Task: estimate the r2SCAN+rVV10 result for monoclinic Ca5YTe6 in C2/m, monoclinic.
Answer: interband ε2 (3 eV) 2.5 and interband ε2 (5 eV) 8.5